[r2SCAN] AlBiIrO6 (P-31c), (0001)-oriented surface, half a plane of Bi termination above 3 O: WF = 4.72 eV
[r²SCAN+rVV10] MoO32Sn4Ti6W3 (P1): K_0 = 148 GPa
[HSE06+SOC] InO3Rh perovskite, electrons: max. power factor/τ (T = 300 K) = 12 ×10¹⁰ W/(m K² s), max. power factor/τ (T = 600 K) = 29 ×10¹⁰ W/(m K² s), max. power factor/τ (T = 900 K) = 48 ×10¹⁰ W/(m K² s)
[r2SCAN] Mg7O40PbPdSn15 (Pm), (110)-oriented surface (remark: may be polar): surface energy = 1.18 J m-2